{"formula": "monoclinic Ir1 La2 O6 Sr1", "sg": "P2_1/c", "xc": "DFT-r2SCAN", "K0 [GPa]": 137}
{"formula": "Mg4V2O9", "sg": "P-3c1", "xc": "DFT-r2SCAN", "formation energy from the elements [eV atom⁻¹]": -2.79}
{"formula": "tetragonal Pb1 S2", "sg": "I4/mcm", "xc": "DFT-r2SCAN", "main component Vzz of the EFG tensor at Pb [×10²¹ V/m²]": 2.61, "asymmetry parameter of the electric field gradient at Pb": 0.00, "main component Vzz of the EFG tensor at S [×10²¹ V/m²]": 23.2, "asymmetry parameter of the electric field gradient at S": 0.02, "size of the S NMR quadrupolar coupling CQ [MHz]": 39.0, "highest nuclear quadrupole resonance frequency of sulfur [MHz]": 19.5}
{"formula": "Pd2Pt3Cu", "sg": "C2/c", "xc": "DFT-r2SCAN", "volume per atom [Å³/atom]": 14.6}
{"formula": "orthorhombic Cr1 Ga1 Se3", "sg": "Cmc2_1", "xc": "PBEsol+DMFT", "largest lasting magnetic moment of any d shell in the paramagnetic regime [μB]": 3.246, "largest instantaneous d-shell moment m_inst [μB]": 3.443}
{"formula": "tetragonal Al3 Co2 Ti3", "sg": "P4/mmm", "xc": "PBEsol+DMFT", "largest lasting magnetic moment of any d shell in the paramagnetic regime [μB]": 0.316, "largest instantaneous d-shell moment m_inst [μB]": 1.672, "quasi-particle mass in units of the bare band mass": 1.363}
{"formula": "triclinic Ag2 Br8 Sn1 Tl1", "sg": "P-1", "xc": "DFT-HSE06", "calculated smallest direct band-gap energy Eg,dir [eV]": 0.64, "calculated fundamental gap including spin–orbit effects [eV]": 0.48}
{"formula": "Ba4AgInI2", "sg": "P2/m", "xc": "r²SCAN+rVV10", "density of states at the Fermi level with spin-orbit coupling [per eV per atom]": 0.54}
{"formula": "Nb(110) in contact with ζ-Fe2N-structured W2C(111)", "xc": "r²SCAN+rVV10", "film–substrate separation [Å]": 1.71}
{"formula": "monoclinic Ga1 O4 V1", "sg": "P2/c", "case": "lattice fixed to that of GaTaO4", "xc": "DFT-PBEsol", "lowest zone-centre optic mode frequency (negative when imaginary) [1/cm]": -42.41}
{"formula": "Rb2AcReN4", "sg": "Pmn21", "xc": "DFT-r2SCAN", "formation energy relative to the convex hull [meV/atom]": 13, "cohesive energy per atom [eV atom⁻¹]": 4.66, "calculated density [g/cc]": 6.07, "formation energy per atom including spin-orbit coupling [eV atom⁻¹]": -0.686}
{"formula": "monoclinic Ag1 Si1 Sr2", "sg": "P2_1/m", "xc": "DFT-r2SCAN", "density of electronic states at εF [per eV per atom]": 0.63}
{"formula": "monoclinic Ba2 Cd2 Cu2 S5", "sg": "C2/m", "case": "cadmium on the copper site", "xc": "DFT-HSE06", "remark": "further charges may be stable", "(+/-) defect level above the top of the valence band [eV]": 1.48, "(+/-) defect level below the bottom of the conduction band [eV]": 0.72, "(-/3-) defect level above the top of the valence band [eV]": 2.18, "(-/3-) defect level below the bottom of the conduction band [eV]": 0.01}
{"formula": "orthorhombic Ba2 Ga2 Zn1", "sg": "Immm", "xc": "DFT-r2SCAN", "worst-axis resistivity scaling figure of merit ρ0 × λ [×10⁻¹⁶ Ω m²]": 181, "spin polarization P of the electric current [%]": 15}
{"formula": "MgVBO4", "sg": "Cmcm", "xc": "r²SCAN+U", "formation energy relative to the convex hull [meV/atom]": 94, "calculated density [g/cc]": 3.98}
{"formula": "rhombohedral As1 Co3 Mg2", "sg": "R-3m", "xc": "DFT-r2SCAN", "remark": "metallic, and in good metals electrons carry most of the heat", "bulk modulus divided by modulus of rigidity": 1.61, "longitudinal speed of sound [km s⁻¹]": 5.97, "shear-wave speed cs [km s⁻¹]": 3.47, "Debye-averaged speed of sound [km s⁻¹]": 3.85, "T_Debye [K]": 481, "κ_min [W/mK]": 1.3}
{"formula": "hexagonal B2 Ce1 Co3(10-11) surface", "sg": "P6/mmm", "case": "half a layer of Co termination above B", "xc": "DFT-r2SCAN", "scalar surface stress ½ Tr f (positive if tensile) [N/m]": 2.8}
{"formula": "trigonal Cr2 Mn1 O8", "sg": "P-3", "case": "300 K", "xc": "r²SCAN+U+rVV10", "50% quantile of the κL-weighted phonon frequency distribution for a 100 nm grain size [1/cm]": 77, "90% quantile of the κL-weighted phonon frequency distribution for a 100 nm grain size [1/cm]": 260}
{"formula": "zinc-blende InAs", "sg": "F-43m", "case": "Re substituting for In, 6.25% Re", "xc": "DFT-HSE06", "remark": "doubtful", "calculated widest band gap in the vicinity of the Fermi level [eV]": 0.337, "measured": "undoped InAs (cubic, F-43m): band gap 0.36 eV (300 K)"}
{"formula": "triclinic Mo1 O12 Se3 Y2", "sg": "P-1", "case": "carbon replacing oxygen, crystallographic site 2i, (x, y, z) = (0.08, 0.6, 0.38)", "xc": "r²SCAN with HSE06 band edges", "remark": "further charges may be stable", "zero-phonon line for electron capture in charge state +4 [eV]": 2.31, "lattice relaxation energy for electron capture by the +4 charge state [eV]": 0.53, "⟨ħω⟩ (e⁻ capture, initial q = +4) [meV]": 63, "classical barrier height Eb for radiationless electron capture at defect charge +4 [eV]": 1.49, "PL peak position for radiative electron capture by the +4 charge state [eV]": 1.78, "PL band width W(300 K) for electron capture by the +4 state [eV]": 0.47}
{"formula": "monoclinic As1 Se5 Y6", "sg": "C2/m", "case": "chlorine replacing selenium (site 2 of 3), sublattice concentration 1/15", "xc": "HSEsol", "mean density of states in a window of roughly ±0.4 eV centred on EF [states/eV per atom]": 0.395}
{"formula": "triclinic O4 Pb1 Sn1 Zn4(001) surface", "sg": "P1", "xc": "DFT-r2SCAN", "adsorption energy of intact H2O (r²SCAN) [eV]": -0.70}
{"formula": "cubic P2 Sn1", "sg": "Pa-3", "xc": "DFT-r2SCAN", "density of electronic states at εF [per eV per atom]": 0.19}
{"formula": "monoclinic O6 Sr2 Ta1 Tm1", "sg": "P2_1/c", "xc": "DFT-r2SCAN", "ε∞": 4.04, "phonon contribution to the static permittivity": 22.2, "refractive index (RI)": 2.01, "birefringence": 0.009, "sub-bandgap reflectance": 0.112, "electronic polarisability [Å³ per formula unit]": 16.6}
{"formula": "BaSr2Sc2O6", "sg": "I4/mmm", "xc": "CAM-B3LYP+SOC", "calculated VBM–CBM gap [eV]": 6.45}
{"formula": "tetragonal As5 Ga6 P1", "sg": "P-4m2", "xc": "DFT-HSE06", "calculated widest band gap in the vicinity of the Fermi level [eV]": 1.611, "calculated HOMO-LUMO energy gap ΔEHL [eV]": 1.611}
{"formula": "cubic Nb1 Ti1 V1 W1", "sg": "F-43m", "xc": "DFT-r2SCAN", "R at λ = 450 nm [%]": 51, "R at λ = 550 nm [%]": 54, "R at λ = 633 nm [%]": 56, "R at λ = 650 nm [%]": 57}
{"formula": "orthorhombic C2H7N4NaO2", "sg": "Pnma", "xc": "r²SCAN+rVV10", "formation energy relative to the convex hull [meV/atom]": 155, "cohesive energy per atom [eV atom⁻¹]": 4.12, "calculated density [g/cc]": 1.70}
{"formula": "monoclinic Ca3 Cl8 Cs2", "sg": "C2/m", "xc": "r²SCAN+SOC", "electronic band gap at the r2SCAN+SOC level [eV]": 5.93}
{"formula": "P63/mmc Mg(0001) on Cmcm ScSi(010)", "xc": "r²SCAN+rVV10", "work of interfacial separation [J/m²]": 1.36, "minimum distance across the interface d_min [Å]": 2.77, "Φ(film) − Φ(substrate) [eV]": 1.21}
{"formula": "monoclinic Ir2 Mn1(001) surface", "sg": "Cm", "xc": "DFT-r2SCAN", "surface energy σ [J/m²]": 2.53}
{"formula": "AlxGa1−xN (x = 0.367)", "sg": "P6_3mc", "case": "configurationally random alloy", "xc": "DFT-r2SCAN", "average Al–N nearest-neighbor distance [Å]": 1.90, "average Ga–N nearest-neighbor distance [Å]": 1.95}